Calculated properties

Crystal; Symmetry; Case; Method; Result
Ti-Ni-Pt-Al compound TiNiPt2Al2; No. 38; -; HSE06; electronic DOS in a window of about ±0.4 eV centered on the Fermi energy 0.503 states/eV per atom
KNbO3/BaTiO3 heterostructure grown on SrTiO3(001); -; -; a dielectric-dependent hybrid+SOC; "theoretical band gap Eg of KNbO3 2.98 eV; theoretical band gap Eg of BaTiO3 3.20 eV"
FeScAs2O8; No. 119; at 600 K; r2SCAN+U; "frequency below which phonons contribute 50% of κL 99 1/cm; frequency below which phonons contribute 90% of κL 356 1/cm"
iron cobalt silicide Fe5CoSi2; No. 115; -; r2SCAN+SOC; "orbital moment of Co for c-axis magnetisation 0.032 μB; orbital moment μL of Co for spins parallel to the a axis 0.035 μB"
cubic CsHgF3(100)/tetragonal MgF2(100) junction; -; -; r2SCAN+rVV10 with HSE06 band edges; "valence band offset (CsHgF3 relative to MgF2) 1.45 eV; conduction band offset (CsHgF3 relative to MgF2) -5.85 eV"
Fe3PdPt3Ni2; Cm; -; r2SCAN; "average nearest-neighbor distance around Pt (CN = 12) 2.674 Å; average nearest-neighbor distance around Pd (CN = 12) 2.658 Å"
strontium silver rhodium oxide SrAg3Rh4O12; No. 204; -; r2SCAN; μ_Rh 0.11 μB
yttrium vanadium oxide Y2V3O9; No. 4; -; HSE06; max. abs. magnetic moment per V atom (within atomic spheres) 0.78 μB